First-principles data

crystal & symmetry & method & result \\
\hline
KRbSSe2Sn & P-1 & HSE & calculated direct gap Eg^dir 2.99 eV; calculated band-gap energy (incl. SOC) 2.86 eV; calculated direct band gap with SOC 2.92 eV \\
Pd2ZnAl6 & C2/m & r²SCAN & K0 121 GPa \\